Calculated properties

| Compound | Symmetry | Functional | Result |
|---|---|---|---|
| Ge$_3$Si$_3$Sn$_2$ | P3m1, #156 | PET-OMAD-S (machine-learned potential) | cell volume V 194.3 Å³; number of formula units Z 1 |
| NiSc | Pm$\bar{3}$m, #221 | HSE06 | unit-cell volume 31.44 Å³; number of atoms in the cell 2 |
| K$_2$NiO$_2$S$_2$Sr$_2$ | I4/mmm, #139 | MACE-MPA-0 (machine-learned potential) | conventional cell volume (18 atoms) 380.4 Å³ |
| β-calcium nitride | - | MACE-MPA-0+D3(BJ) (machine-learned potential) | cell volume (hexagonal axes, Z = 6) 529.3 Å³ |
| O$_{64}$SbSr$_{24}$V$_{15}$ | R3m, #160 | r2SCAN | unit cell volume (hexagonal axes) 4418 Å³; number of formula units Z 3 |
| Cd$_3$GeTe$_4$ | Pm$\bar{3}$m, #221 | rMS-RPBEl | unit-cell volume 221.4 Å³; number of atoms in the cell 8 |
| LaNi$_4$Th | Cmmm, #65 | r2SCAN | cell volume (Z = 4) 430.1 Å³; volume per atom 17.92 Å³ |
| LiO | P-62m | LDA | unit cell volume 94.08 Å³; number of atoms in the cell 12; volume per atom 7.840 Å³ |